Calculated properties

| Formula | Symmetry | measured | Theory | Result |
|---|---|---|---|---|
| Zn2Mn3O8 | C2/m | Zn2Mn3O8 (ordered spinel): density 5.06 g/cm³ (X-ray density) | DFT-PBE | density 5.15 g/cm³; energy above competing phases -17 meV/atom; cohesive energy 4.61 eV/atom |
| Ba2YFeO6 | Fm-3m, no. 225 | - | DFT-r2SCAN | magnetic moment 0.00 μB/atom |